Computed values

film of 4H SiC(11-20) on Lu2O3(100) (Ia-3) | r²SCAN+rVV10 | ideal work of separation: 1.86 J/m^2 | closest atomic contact across the interface: 1.63 Å | interfacial dipole shift: 0.448 eV
film of PdCoO2(01-12) (R-3m) on V2Se9(110) (C2/c) | r²SCAN+rVV10 (remark: this method failed a lab check: work of separation) | ideal work of separation: 0.95 J/m^2
Ti(0001)/CaF2(110) interface | r²SCAN+rVV10 (remark: this method failed a lab check: a work of adhesion's change between two substrates) | ideal work of separation: 0.940 J/m^2 | Wad (capped at 2γ_metal): 0.935 J/m^2 | wetting angle: 128 deg
film of Ta2GaC(0001) (P63/mmc) on Xe(111) (Fm-3m) | r²SCAN+rVV10 (remark: this method failed a lab check: work of separation) | ideal work of separation: 0.191 J/m^2